First-principles data

When KNa2PO3S in Cm is calculated with MACE-MPA-0 (machine-learned potential), the lowest optical-branch frequency at the BZ center (negative for an imaginary mode) is 77.75 cm-1.
When Na2SrSn4 in C2/c is calculated with r²SCAN, the mean ε2 over 800–2500 nm (interband only, no Drude term) is 14.
We ran r²SCAN on Ta4NiGa in I422 and found that its calculated E_g (with SOC) is 0.00 eV.
We ran r2SCAN+D3(BJ) on Zn2HgSe3 in P1 and found that its atomic volume is 22 Å³ per atom.